Simulation summary

| Crystal | Space group | Method | Result |
|---|---|---|---|
| CuBS2 | I-42d | PET-OMAD-S (machine-learned potential) | unit cell volume (Z = 4) 220.0 Å³ |
| SrRhZn2 | R-3m | r2SCAN | conventional cell volume (hexagonal axes) 260.2 Å³; number of atoms in the cell 12; volume per atom 21.68 Å³ |
| MgTe₃O₈ | C2/c | r2SCAN | unit cell volume (48 atoms) 596.2 Å³; volume per atom 12.42 Å³ |
| ordered Ta₀.₅Nb₀.₅SbO₅ | Pm | PBEsol | unit-cell volume (14 atoms) 192.0 Å³; volume per atom 13.71 Å³ |
| Ag₂BeSiO₄ | Pc | MACE-MPA-0 (machine-learned potential) | cell volume 186.1 Å³; number of formula units Z 2 |
| K₂NaTa₃O₉ | P3̄m1 | LDA | volume of the unit cell (15 atoms) 184.9 Å³ |
| Ti2GeO2 | P1 | r2SCAN | volume of the unit cell 910.5 Å³; number of atoms in the cell 75; volume per atom 12.14 Å³ |
| Sr4GeS2 | I41/amd | r2SCAN | unit cell volume (28 atoms) 897.1 Å³; volume per atom 32.04 Å³ |
| MgBr2 | P-3m1 | r2SCAN0 | volume of the conventional unit cell (3 atoms) 83.49 Å³ |
| Li2O | Fm-3m | WC | unit cell volume (12 atoms) 100.3 Å³ |
| Ba₄Li₃AgP₄ | Imm2 | r2SCAN | cell volume 618.8 Å³; number of atoms in the cell 24 |
| Nb₃Te₂ | I4/mmm | r2SCAN+D3 | cell volume V 222.7 Å³; number of atoms in the cell 10; volume per atom 22.27 Å³ |